1. BaAl2S4 (I422): r2SCAN+rVV10 vib. entropy (50 K) 21.7 J/(mol K), vib. entropy (100 K) 64.4 J/(mol K), vib. entropy (200 K) 138.6 J/(mol K), vib. entropy (298 K) 195.3 J/(mol K), vib. entropy (600 K) 307.3 J/(mol K), vib. entropy (1000 K) 394.8 J/(mol K)